Formula	Symmetry	Functional	Reflectance (450 nm) [%]	Reflectance (550 nm) [%]	Reflectance (633 nm) [%]	Reflectance (650 nm) [%]
Zr₂RuAu	No. 123	r2SCAN meta-GGA	43	48	54	55